DFT results

When Mg8Au2In (Imm2) is calculated with r2SCAN, the reflectivity at 450 nm is 76 %, the reflectivity at 550 nm is 79 %, the reflectivity at 633 nm is 80 % and the reflectivity at 650 nm is 79 %.

We ran r2SCAN+rVV10 on Ba2SrTe2 (P4/mbm) and found that its mean Bader effective charge QB of Ba is 1.19 e, its mean Bader effective charge QB of Sr is 0.61 e and its mean Bader effective charge QB of Te is -1.50 e.

We ran PET-OMat-S (machine-learned potential) on ZnIn2SnP4 (Pmm2) and found that its energy per atom referenced to the I-42m atomic arrangement is 25.18 meV atom⁻¹.

When Ba2CaAl2As4 (C2/m) is calculated with r2SCAN+rVV10, the nearest-neighbour bond length d(Al–As) is 2.39 Å, the nearest-neighbour bond length d(Ca–As) is 2.95 Å and the nearest-neighbour bond length d(Ba–As) is 3.31 Å.

We ran r2SCAN with HSE06 band edges on Cl on O's site in alpha-Ga4GeO8 (C2/m) (site 4i at 0.35 0 0.54, in the growth that favours it most) (remark: further charges may be stable) and found that its defect formation energy at the valence band maximum (q = +1) is -1.21 eV and its defect formation energy at the valence band maximum (q = -1) is 7.21 eV.

We ran r2SCAN on OsSbTe (P2_1/c) (absolute temperature 300 K) and found that its median mean free path Λ of thermal energy carriers is 85 nm, its median group velocity of heat-carrying phonons is 2.4 km/s and its median heat-carrier lifetime is 36 ps.

We ran r2SCAN+U+rVV10 on K6V3Cl14 (P3) and found that its electron DOS effective mass is 2.1 m_e, its Nc at room temperature is 7.4e+19 per cm³, its energy offset of the next same-spin conduction band is 0.13 eV, its spin splitting between the conduction band edges is 0.90 eV, its mh* (DOS) is 10 m_e and its Nv at room temperature is 8.2e+20 per cm³.

We ran PBEsol with spin–orbit coupling on ordered Hf0.25Ti0.75N (Pm-3m) and found that its plasma energy ħω_p is 7.7 eV, its vF,rms is 0.74 ×10⁶ m/s, its ħω_ln is 30 meV, its coupling-weighted RMS phonon energy is 38 meV, its EPC constant λ × second moment of the phonon energy ⟨ω²⟩ is 1100 meV² and its energy below which phonons contribute 50% of the EPC constant λ is 27 meV.

When mercury substituting for cadmium in Sr2CdO3 (Imm2) (site fraction 1/5) is calculated with HSE06, the theoretical maximum bandgap in the neighbourhood of the Fermi energy is 2.643 eV and the theoretical gap between the highest occupied and lowest unoccupied levels is 2.643 eV.

We ran r2SCAN+rVV10 with HSE06 band edges on the M'-GdTaO4(001)/cubic Si(110) heterojunction (remark: 4f levels left out) and found that its valence-band offset (GdTaO4 minus Si) is -3.47 eV and its conduction-band offset (GdTaO4 minus Si) is 1.01 eV.

We ran r2SCAN on ZrNi4In (F-43m) and found that its average volume of zirconium atoms by Bader partitioning is 13.2 Å^3, its average volume of nickel atoms by Bader partitioning is 12.8 Å^3 and its average volume of indium atoms by Bader partitioning is 16.5 Å^3.

We ran revTPSS on a neutral missing aluminum atom (site 2 of 2) in In3GaAl2P6 (Pm) (periodic cell with 24 atoms) (remark: doubtful: the moment doesn't fit the electron count, so bands are partly filled on this k-mesh) and found that its theoretical maximum bandgap in the neighbourhood of the Fermi energy is 0.991 eV and its theoretical gap between the highest occupied and lowest unoccupied levels is 0.000 eV.

We ran r2SCAN on Ca3Au4In7 (C2/m) and found that its theoretical band gap is 0.0 eV.

We ran r2SCAN on TiRuRhIr (Pmmm) and found that its formation energy per atom is -0.6 eV/atom.

We ran r2SCAN with HSE06 band edges on a missing rubidium atom in RbZn4(BO3)3 (P2/c) (in the growth environment that most promotes this defect) (remark: further charges may be stable) and found that its defect formation energy at the valence band maximum (q = 0) is 2.20 eV and its defect formation energy at the valence band maximum (q = -1) is 3.46 eV.

When PtInTeO6 (P4_2nm) is calculated with r2SCAN, the reflectivity at 450 nm is 19 %, the reflectivity at 550 nm is 17 %, the reflectivity at 633 nm is 17 % and the reflectivity at 650 nm is 16 %.